Task: estimate the DFT (r2SCAN) result for orthorhombic Al2W3O12.
Answer: cohesion energy calculated with SO coupling 6.35 eV atom⁻¹

Q: What does DFT (r2SCAN) give for Rb2HfH6 (space group Ama2)?
A: The cohesion energy calculated with SO coupling is 2.77 eV atom⁻¹.

Task: estimate the DFT (r2SCAN) result for KNa2HfF8 (space group P2/m).
Answer: cohesion energy calculated with SO coupling 4.56 eV atom⁻¹

Task: estimate the DFT (r2SCAN) result for Ca3WO6 (space group R-3).
Answer: cohesion energy calculated with SO coupling 6.15 eV atom⁻¹

Task: estimate the DFT (r2SCAN) result for Rb2Pt(CO3)2 (space group C2/m).
Answer: cohesion energy calculated with SO coupling 5.04 eV atom⁻¹

Q: What does r2SCAN+rVV10 give for Rb2PtCl4 (space group P4/mmm)?
A: The cohesion energy calculated with SO coupling is 3.38 eV atom⁻¹.